First-principles data

orthorhombic Ga2SiO5 (space group No. 58)
functional: derived from HSE06, and from the study of self-trapping (r²SCAN, with the carrier's self-interaction removed), with any spin-orbit correction
theoretical conduction band minimum relative to the small hole polaron level, with any spin-orbit correction to E_g: 3.16 eV